{"formula": "Si₃As₂PCl₃", "sg": "P31m, #157", "xc": "r²SCAN+rVV10", "magnetization M [μB per atom]": 0.0}
{"formula": "Na3HSe", "sg": "Pm-3m", "xc": "r2SCAN", "magnetization M [μB per atom]": 0.0}